Q: What does r²SCAN give for shandite-type Rh3Pb2S2?
A: The ħω_p (intraband, unscreened) is 2.76 eV, the smallest eigenvalue of the unscreened plasma frequency tensor is 2.64 eV, the lowest plasmon frequency is 18.26 eV, the plasmonic figure of merit −ε′/ε″ at 633 nm is 0.08, the total solar absorptance of an opaque surface is 48 % and the T_vis of a 10 nm film is 34 %.

Task: estimate the r²SCAN result for SrPd4Al8 in I4/mmm.
Answer: λ at the reflectance dip 460 nm and reflectivity at the dip wavelength 50 %

Q: What does r2SCAN+U+rVV10 shifted to the HSE06 gap give for Rb3V2Br9 in P63/mmc?
A: The calculated absorption onset relative to the band gap is 0.33 eV, the absorption threshold for vertical transitions at α = 10 μm⁻¹ is 3.36 eV, the direct absorption coefficient at 589 nm is 0.00 per μm and the ideal PCE at 0.5 μm absorber thickness (direct transitions only) is 10.8 %.

Q: What does r²SCAN give for NiAsSe in P213?
A: The number of 4p electrons per selenium atom in filled states is 4.4 and the DOS-weighted average of E − E_F over occupied Se 4p states is -4.35 eV.